{"compound": "Tl3CeBi3S8", "space_group": "R-3m", "method": "r²SCAN+rVV10 shifted to the HSE06 gap", "refractive index n (λ → ∞)": 3.08, "clamped-ion dielectric permittivity ε(∞)": 9.46, "n(589 nm)": 3.57, "zero-frequency electronic birefringence Δn(0)": 0.052, "Δn at 589 nm": 0.080, "direct absorption edge (α = 1 μm⁻¹) [eV]": 1.61}
{"compound": "C₂₀H₂₄N₂O₆", "space_group": "P-1", "method": "r²SCAN+rVV10 shifted to the HSE06 gap", "refractive index n (λ → ∞)": 1.78, "clamped-ion dielectric permittivity ε(∞)": 3.18, "n(589 nm)": 1.85, "zero-frequency electronic birefringence Δn(0)": 0.511, "Δn at 589 nm": 0.631, "Vd": 13}
{"compound": "SnCu₂TlBr₈", "space_group": "P-1", "method": "r²SCAN+rVV10 shifted to the HSE06 gap", "refractive index n (λ → ∞)": 2.36, "clamped-ion dielectric permittivity ε(∞)": 5.56, "n(589 nm)": 2.11, "zero-frequency electronic birefringence Δn(0)": 0.515, "Δn at 589 nm": 0.475, "direct absorption edge (α = 1 μm⁻¹) [eV]": 0.93}
{"compound": "hafnium zirconate (HfZrO₄)", "space_group": "I4₁md", "method": "r²SCAN shifted to the HSE06 gap", "refractive index n (λ → ∞)": 2.04, "clamped-ion dielectric permittivity ε(∞)": 4.16, "n(589 nm)": 2.08, "zero-frequency electronic birefringence Δn(0)": 0.108, "Δn at 589 nm": 0.112, "Vd": 39}
{"compound": "K2MnCrCl6", "space_group": "I4/m", "method": "r²SCAN+U+rVV10 shifted to the HSE06 gap", "refractive index n (λ → ∞)": 1.73, "clamped-ion dielectric permittivity ε(∞)": 3.01, "n(589 nm)": 1.76, "zero-frequency electronic birefringence Δn(0)": 0.022, "Δn at 589 nm": 0.026, "Vd": 36}
{"compound": "Ag₂IrLiH₆", "space_group": "P-3m1", "method": "r²SCAN shifted to the HSE06 gap", "refractive index n (λ → ∞)": 2.06, "clamped-ion dielectric permittivity ε(∞)": 4.23, "n(589 nm)": 2.13, "zero-frequency electronic birefringence Δn(0)": 0.246, "Δn at 589 nm": 0.288, "direct absorption edge (α = 1 μm⁻¹) [eV]": 3.98}
{"compound": "NaCs₃Ge₄", "space_group": "Cmcm", "method": "r²SCAN shifted to the HSE06 gap", "refractive index n (λ → ∞)": 2.79, "clamped-ion dielectric permittivity ε(∞)": 7.76, "n(589 nm)": 3.83, "zero-frequency electronic birefringence Δn(0)": 0.097, "Δn at 589 nm": 0.754, "direct absorption edge (α = 1 μm⁻¹) [eV]": 1.88}
{"compound": "Au₄RbFrP₂", "space_group": "I-4m2", "method": "r²SCAN+rVV10 shifted to the HSE06 gap", "refractive index n (λ → ∞)": 2.92, "clamped-ion dielectric permittivity ε(∞)": 8.54, "n(589 nm)": 4.00, "zero-frequency electronic birefringence Δn(0)": 0.462, "Δn at 589 nm": 1.445, "direct absorption edge (α = 1 μm⁻¹) [eV]": 1.58}
{"compound": "CsRb2AlS3", "space_group": "C2/m", "method": "r²SCAN+rVV10 shifted to the HSE06 gap", "refractive index n (λ → ∞)": 1.88, "clamped-ion dielectric permittivity ε(∞)": 3.53, "n(589 nm)": 1.93, "zero-frequency electronic birefringence Δn(0)": 0.040, "Δn at 589 nm": 0.048, "Vd": 23}
{"compound": "MnTl₂GeCl₆", "space_group": "R-3", "method": "r²SCAN+U+rVV10 shifted to the HSE06 gap", "refractive index n (λ → ∞)": 2.11, "clamped-ion dielectric permittivity ε(∞)": 4.44, "n(589 nm)": 2.19, "zero-frequency electronic birefringence Δn(0)": 0.032, "Δn at 589 nm": 0.035, "Vd": 18}
{"compound": "ZnSr₃Si₂", "space_group": "P2₁/c", "method": "r²SCAN shifted to the HSE06 gap", "refractive index n (λ → ∞)": 3.40, "clamped-ion dielectric permittivity ε(∞)": 11.5, "n(589 nm)": 3.57, "zero-frequency electronic birefringence Δn(0)": 0.591, "Δn at 589 nm": 0.258, "direct absorption edge (α = 1 μm⁻¹) [eV]": 1.11}
{"compound": "RaZnOS", "space_group": "Cmcm", "method": "r²SCAN shifted to the HSE06 gap", "refractive index n (λ → ∞)": 2.14, "clamped-ion dielectric permittivity ε(∞)": 4.59, "n(589 nm)": 2.21, "zero-frequency electronic birefringence Δn(0)": 0.147, "Δn at 589 nm": 0.176, "Vd": 22}
{"compound": "AcMnIO6", "space_group": "P312", "method": "r²SCAN shifted to the HSE06 gap", "refractive index n (λ → ∞)": 1.86, "clamped-ion dielectric permittivity ε(∞)": 3.46, "n(589 nm)": 1.90, "zero-frequency electronic birefringence Δn(0)": 0.043, "Δn at 589 nm": 0.050, "direct absorption edge (α = 1 μm⁻¹) [eV]": 3.11}
{"compound": "Rb3NdBi2Se6", "space_group": "C2/m", "method": "r²SCAN+rVV10 shifted to the HSE06 gap", "refractive index n (λ → ∞)": 2.69, "clamped-ion dielectric permittivity ε(∞)": 7.22, "n(589 nm)": 3.02, "zero-frequency electronic birefringence Δn(0)": 0.241, "Δn at 589 nm": 0.385, "direct absorption edge (α = 1 μm⁻¹) [eV]": 2.94}
{"compound": "AcH3F6", "space_group": "R3m", "method": "r²SCAN shifted to the HSE06 gap", "refractive index n (λ → ∞)": 1.39, "clamped-ion dielectric permittivity ε(∞)": 1.94, "n(589 nm)": 1.40, "zero-frequency electronic birefringence Δn(0)": 0.009, "Δn at 589 nm": 0.009, "Vd": 110}
{"compound": "CuCaLi₃N₂", "space_group": "Imma", "method": "r²SCAN shifted to the HSE06 gap", "refractive index n (λ → ∞)": 2.58, "clamped-ion dielectric permittivity ε(∞)": 6.68, "n(589 nm)": 2.52, "zero-frequency electronic birefringence Δn(0)": 0.709, "Δn at 589 nm": 0.010, "direct absorption edge (α = 1 μm⁻¹) [eV]": 1.33}